Computed values

## TiCu2 (space group P6/mmm)
PBEsol results
lowest optical phonon at the zone centre (negative if imaginary): 84.30 cm⁻¹
mean linear thermal expansion coefficient at 300 K: 11.49 10⁻⁶/K
thermal expansion coefficient across the c axis at 300 K: 10.60 10⁻⁶/K
thermal expansion coefficient along the c axis at 300 K: 13.27 10⁻⁶/K
mean Grüneisen parameter at 300 K: 1.699
heat capacity at constant pressure at 300 K: 72.45 J/(mol K)

## Sc3RhCu (space group Cmcm)
r2SCAN results
energy above hull: 47 meV/atom
cohesive energy: 4.79 eV/atom
states at Fermi level: 0.70 per eV per atom
unenhanced Sommerfeld coefficient: 8.25 mJ/(mol K²)
density: 5.35 g/cm³

## La3Pd4In7 (space group C2/m)
r2SCAN results
energy above hull: 9 meV/atom
cohesive energy: 3.97 eV/atom
states at Fermi level: 0.52 per eV per atom
unenhanced Sommerfeld coefficient: 17.2 mJ/(mol K²)
density: 8.39 g/cm³

## rock-salt holmium nitride (HoN)
r2SCAN results
isochoric heat capacity (50 K): 9.0 J/(mol K)
isochoric heat capacity (100 K): 21.0 J/(mol K)
isochoric heat capacity (200 K): 35.4 J/(mol K)
isochoric heat capacity (298 K): 41.8 J/(mol K)
isochoric heat capacity (600 K): 47.6 J/(mol K)
isochoric heat capacity (1000 K): 49.0 J/(mol K)

## La2InSi2 (space group Pbam)
ab initio molecular dynamics (r2SCAN, at a learned potential's melting point) results
heat of fusion by ab initio dynamics: 133.5 kJ/mol
change of volume on melting: 7.1 %
volume of the crystal at the calculated melting point, by ab initio dynamics: 27.46 Å³ per atom
density of the melt at the calculated melting point, by ab initio dynamics: 5.07 g/cm³
density of states at the Fermi level of the melt at the calculated melting point, by ab initio dynamics: 0.63 per eV and atom

## (10-11) Ti6Co7 surface (space group R-3m), 4.0 Å thick film
PBEsol+DMFT results
electronic heat capacity coefficient γ: 112.10 mJ/(mol K²)

## T′-phase lanthanum cuprate (La2CuO4), ε_biax = -0.8% in the (100) plane
PBEsol+DMFT results
electronic heat capacity coefficient γ: 2.674 mJ/(mol K²)

## TaWN (space group P4/nmm)
r2SCAN, harmonic results
ratio of the lowest phonon gap's upper edge to its lower by r2SCAN (1 if there is no gap): 1.83
zero-point energy by r2SCAN: 53.6 meV per atom
vibrational entropy at 298 K by r2SCAN: 72.6 J/(mol K)

## CoTi4Se8 (space group C2/m)
r2SCAN results
energy above hull: 0.0 meV/atom
cohesive energy: 4.56 eV/atom
states at Fermi level: 0.35 per eV per atom
unenhanced Sommerfeld coefficient: 10.7 mJ/(mol K²)
density: 5.51 g/cm³

## Sc2Mg2Ru (space group I4/mmm)
PET-MAD, by thermodynamic integration results
melting point by a universal potential: 1267 K
heat of fusion by a universal potential: 90.0 kJ/mol
change of volume on melting by a universal potential: 2.3 %

## Co3InC (space group Pm-3m)
r2SCAN results
energy above hull: 98 meV/atom
cohesive energy: 4.74 eV/atom
states at Fermi level: 0.36 per eV per atom
unenhanced Sommerfeld coefficient: 4.30 mJ/(mol K²)
density: 9.00 g/cm³

## FeAl2 (space group Fd-3m)
r2SCAN results
energy above hull: 69 meV/atom
cohesive energy: 4.13 eV/atom
states at Fermi level: 0.64 per eV per atom
unenhanced Sommerfeld coefficient: 4.53 mJ/(mol K²)
density: 4.46 g/cm³

## PuRu3C (space group Pm-3m)
r2SCAN results
energy above hull: 0.0 meV/atom
cohesive energy: 6.10 eV/atom
states at Fermi level: 0.43 per eV per atom
unenhanced Sommerfeld coefficient: 5.10 mJ/(mol K²)
density: 13.02 g/cm³
formation energy with spin-orbit coupling: -0.202 eV/atom

## TiCoSi (space group P-62m)
PBEsol+DMFT results
electronic heat capacity coefficient γ: 7.449 mJ/(mol K²)

## ordered AgGa0.5Al0.5Te2 (space group I-4)
r2SCAN+rVV10 results
vibrational entropy (50 K): 35.6 J/(mol K)
vibrational entropy (100 K): 77.2 J/(mol K)
vibrational entropy (200 K): 134.8 J/(mol K)
vibrational entropy (298 K): 172.0 J/(mol K)
vibrational entropy (600 K): 240.0 J/(mol K)
vibrational entropy (1000 K): 290.8 J/(mol K)

## HfRuSi2 (space group Immm)
r2SCAN results
energy above hull: 31 meV/atom
cohesive energy: 6.28 eV/atom
states at Fermi level: 0.32 per eV per atom
unenhanced Sommerfeld coefficient: 3.00 mJ/(mol K²)
density: 9.27 g/cm³
formation energy with spin-orbit coupling: -0.777 eV/atom

## ScMg2Pt (space group F-43m)
r2SCAN results
energy above hull: 75 meV/atom
cohesive energy: 3.92 eV/atom
states at Fermi level: 0.68 per eV per atom
unenhanced Sommerfeld coefficient: 6.44 mJ/(mol K²)
density: 6.59 g/cm³
formation energy with spin-orbit coupling: -0.633 eV/atom

## NiAs-type titanium monotelluride (TiTe), at 4.5 GPa
PBEsol+DMFT results
electronic heat capacity coefficient γ: 4.968 mJ/(mol K²)

## ZrCu2Al2 (space group I4/mmm)
r2SCAN results
energy above hull: 96 meV/atom
cohesive energy: 4.48 eV/atom
states at Fermi level: 0.48 per eV per atom
unenhanced Sommerfeld coefficient: 5.65 mJ/(mol K²)
density: 5.81 g/cm³

## RuPdAs (space group F-43m)
PBEsol+DMFT results
electronic heat capacity coefficient γ: 3.909 mJ/(mol K²)

## amorphous As50Se8Te42
r2SCAN+rVV10 results
remark: a learned potential made the glass
vibrational entropy at 300 K: 5.40 k_B per atom
zero-point energy: 22.6 meV/atom

## BaRuZn3 (space group Imma)
r2SCAN results
energy above hull: 5 meV/atom
cohesive energy: 2.74 eV/atom
states at Fermi level: 0.32 per eV per atom
unenhanced Sommerfeld coefficient: 3.80 mJ/(mol K²)
density: 6.50 g/cm³

## ScPdZn (space group I4mm)
r2SCAN results
energy above hull: 28 meV/atom
cohesive energy: 3.91 eV/atom
states at Fermi level: 0.37 per eV per atom
unenhanced Sommerfeld coefficient: 2.58 mJ/(mol K²)
density: 7.25 g/cm³

## CaFe2O4-type CaCo2O4
first-order quasi-harmonic phonons in HSE06 (with r2SCAN's k-mesh correction) results
Reuss bulk modulus at 300 K by HSE06: 207.3 GPa
mean linear thermal expansion from 300 to 1000 K by HSE06: 8.81 10⁻⁶/K
mean linear thermal expansion at 300 K by HSE06: 7.0 10⁻⁶/K
mean Grüneisen parameter at 300 K by HSE06: 1.41
heat capacity at constant pressure at 300 K by HSE06: 123.2 J/(mol K)
thermal pressure coefficient at 300 K by HSE06: 4.38 MPa/K